First-principles data

formula & space group & theory & result \\
\hline
Sc₃Au₂ & P4/mbm & DFT-r2SCAN & unit cell volume (10 atoms) 208.4 Å³; volume per atom 20.84 Å³ \\
Al₂CS & R3̄m & DFT-PBE & cell volume (hexagonal axes, 12 atoms) 146.7 Å³ \\
Mn₂OS & R3̄m & DFT-PBE & unit cell volume (hexagonal axes, 12 atoms) 162.3 Å³ \\
VNb2Rh3 & P4/mmm & r2SCAN+rVV10 & unit-cell volume (6 atoms) 88.51 Å³ \\